Calculated properties

Boltzmann equation in r2SCAN run on BeGeP₂ (space group Pmma, no. 51) (remark: without scattering by electrons) finished: anisotropy factor κ_lat(max)/κ_lat(min) at room temperature from the BTE with the r2SCAN meta-GGA = 2.48, worst-direction phonon thermal conductivity kph at room temperature (Boltzmann transport, r2SCAN) = 25.99 W/(m·K), isotropic average of the lattice thermal conductivity at room temperature at the r2SCAN level = 50.8 W/(m·K)